DFT results

According to r2SCAN+U, MnAs2O6 (P-31m) (remark: without LO-TO splitting) has a top optical phonon of 741 cm-1.
At the r2SCAN+D3(BJ) level, ordered YOI0.75Br0.25 (Cm) (remark: without LO-TO splitting) shows a top optical phonon of 527 cm-1.